formula; symmetry; functional; result
LuSc2InN4; P2/m; MACE-MPA-0 (machine-learned potential); "polycrystalline shear modulus in the Voigt-Reuss-Hill approximation 136.5 GPa; E_VRH 328.3 GPa; VRH Poisson's ratio 0.203; longitudinal sound velocity vl (polycrystalline) 7.020 km s⁻¹; transverse wave speed cT in a polycrystalline solid 4.288 km s⁻¹; Debye temperature derived from elastic moduli 612.7 K"
In5GaAsPSb4; Cm; PBEsol; "polycrystalline shear modulus in the Voigt-Reuss-Hill approximation 23.85 GPa; E_VRH 61.47 GPa; Γ-point frequency of the computational cell's topmost phonon branch 291.7 1/cm; mixing energy relative to In5GaAs2Sb4 and In5GaP2Sb4 in the Cm structure 0.033 meV/atom; VRH Poisson's ratio 0.289; calculated Vickers hardness (empirical relation) 3.601 GPa"
W2InC; P6_3/mmc; PET-OMat-S (machine-learned potential); "polycrystalline shear modulus in the Voigt-Reuss-Hill approximation 82.47 GPa; E_VRH 215.9 GPa; elastic stiffness c11 294.0 GPa; elastic stiffness c12 116.1 GPa; elastic stiffness c13 139.2 GPa; elastic stiffness c33 322.5 GPa"
Mg2AgInS4; Cm; PBEsol; "polycrystalline shear modulus in the Voigt-Reuss-Hill approximation 15.89 GPa; E_VRH 43.50 GPa; VRH Poisson's ratio 0.369; longitudinal sound velocity vl (polycrystalline) 4.620 km s⁻¹; transverse wave speed cT in a polycrystalline solid 2.104 km s⁻¹; Debye temperature derived from elastic moduli 247.9 K"
ordered AlAs0.8Sb0.2; I-4m2; PBEsol; "polycrystalline shear modulus in the Voigt-Reuss-Hill approximation 36.59 GPa; E_VRH 93.05 GPa; elastic stiffness c11 124.5 GPa; elastic stiffness c12 28.47 GPa; elastic stiffness c13 51.25 GPa"
Ga2Al2PAs3; Pmm2; PET-OMat-S (machine-learned potential); "polycrystalline shear modulus in the Voigt-Reuss-Hill approximation 41.15 GPa; E_VRH 102.5 GPa; VRH Poisson's ratio 0.245; calculated Vickers hardness (empirical relation) 6.214 GPa; longitudinal sound velocity vl (polycrystalline) 5.473 km s⁻¹; transverse wave speed cT in a polycrystalline solid 3.181 km s⁻¹"
GaAl5P3Bi3; Pmm2; r2SCAN; "polycrystalline shear modulus in the Voigt-Reuss-Hill approximation 35.86 GPa; E_VRH 89.84 GPa; VRH Poisson's ratio 0.253; longitudinal sound velocity vl (polycrystalline) 4.651 km s⁻¹; transverse wave speed cT in a polycrystalline solid 2.676 km s⁻¹; Debye temperature derived from elastic moduli 300.4 K"
V6AlSn; P-3; PET-MAD-S 1.6 (machine-learned potential); "polycrystalline shear modulus in the Voigt-Reuss-Hill approximation 39.58 GPa; E_VRH 109.4 GPa; Γ-point frequency of the computational cell's topmost phonon branch 386.5 1/cm; energy relative to the Pm-3 ordering -7.603 meV/atom; VRH Poisson's ratio 0.382; longitudinal sound velocity vl (polycrystalline) 5.661 km s⁻¹"
Ce2O2Cl5; Cmmm; MACE-MPA-0 (machine-learned potential); "polycrystalline shear modulus in the Voigt-Reuss-Hill approximation 13.94 GPa; E_VRH 35.70 GPa; VRH Poisson's ratio 0.280; longitudinal sound velocity vl (polycrystalline) 3.795 km s⁻¹; transverse wave speed cT in a polycrystalline solid 2.097 km s⁻¹; Debye temperature derived from elastic moduli 227.8 K"